Calculated properties

[r2SCAN shifted to the HSE06 gap] NaYSiS4 in P21/m: refractive index at 589 nm for light polarized nearly perpendicular to the ab plane = 2.24, index of refraction for b-polarized light (589 nm) = 2.27, refractive index at 589 nm in a direction 8° from the a axis = 2.33
[r2SCAN shifted to the HSE06 gap] EuSeO3 in Pnma: index of refraction along a at a wavelength of 589 nm = 1.96, index of refraction for b-polarized light (589 nm) = 2.63, refractive index n in the crystallographic c direction at λ = 589 nm = 2.32
[r2SCAN+U shifted to the HSE06 gap] TlCaCeBr6 in P-31c: real part of the refractive index at 589 nm with the electric field perpendicular to c = 1.74, refractive index n in the crystallographic c direction at λ = 589 nm = 1.72
[r2SCAN+rVV10 shifted to the HSE06 gap] Li2TeI6 in R-3: real part of the refractive index at 589 nm with the electric field perpendicular to c = 3.30, refractive index n in the crystallographic c direction at λ = 589 nm = 3.17
[r2SCAN+rVV10 shifted to the HSE06 gap] Cu3(SeO3)2F2 in C2/m: n at 589 nm along the indicatrix axis 44° from the crystallographic c axis = 1.83, refractive index at 589 nm in a direction 25° from the a axis = 2.08, index of refraction for b-polarized light (589 nm) = 2.11
[r2SCAN shifted to the HSE06 gap+SOC] Rb3PbCl5 in Pnma: index of refraction along a at a wavelength of 589 nm = 1.79, index of refraction for b-polarized light (589 nm) = 1.83, refractive index n in the crystallographic c direction at λ = 589 nm = 1.82
[r2SCAN+rVV10 shifted to the HSE06 gap] C17H17O5P in P21: index of refraction for b-polarized light (589 nm) = 1.63, refractive index at 589 nm in a direction 37° from the a axis = 1.92, n at 589 nm along the indicatrix axis 22° from the crystallographic c axis = 2.07
[r2SCAN shifted to the HSE06 gap+SOC] RaSr2Bi2 in P-3m1: real part of the refractive index at 589 nm with the electric field perpendicular to c = 3.26, refractive index n in the crystallographic c direction at λ = 589 nm = 3.72
[r2SCAN+rVV10 shifted to the HSE06 gap] Rb2Yb2SbAs in P4mm: real part of the refractive index at 589 nm with the electric field perpendicular to c = 3.11, refractive index n in the crystallographic c direction at λ = 589 nm = 2.81
[r2SCAN+rVV10 shifted to the HSE06 gap] Sc2CBr2 in P-3m1: real part of the refractive index at 589 nm with the electric field perpendicular to c = 3.88, refractive index n in the crystallographic c direction at λ = 589 nm = 2.78
[r2SCAN+U shifted to the HSE06 gap] K3V(PO4)2 in P-3m1: real part of the refractive index at 589 nm with the electric field perpendicular to c = 1.70, refractive index n in the crystallographic c direction at λ = 589 nm = 1.68
[r2SCAN+rVV10 shifted to the HSE06 gap] C5H7Cl2N5O in Pnma: index of refraction along a at a wavelength of 589 nm = 1.95, index of refraction for b-polarized light (589 nm) = 1.54, refractive index n in the crystallographic c direction at λ = 589 nm = 1.90
[r2SCAN shifted to the HSE06 gap] RaAc2PdO5 in P4/mbm: real part of the refractive index at 589 nm with the electric field perpendicular to c = 2.15, refractive index n in the crystallographic c direction at λ = 589 nm = 2.21
[r2SCAN shifted to the HSE06 gap] KMnAlH6 in P-6m2: real part of the refractive index at 589 nm with the electric field perpendicular to c = 2.37, refractive index n in the crystallographic c direction at λ = 589 nm = 1.86
[r2SCAN shifted to the HSE06 gap] RhGeSbO6 in P-31c: real part of the refractive index at 589 nm with the electric field perpendicular to c = 2.33, refractive index n in the crystallographic c direction at λ = 589 nm = 2.30
[r2SCAN shifted to the HSE06 gap] β-sodium diuranate: index of refraction for b-polarized light (589 nm) = 1.99, refractive index at 589 nm in a direction 54° from the a axis = 2.02, n at 589 nm along the indicatrix axis 32° from the crystallographic c axis = 2.03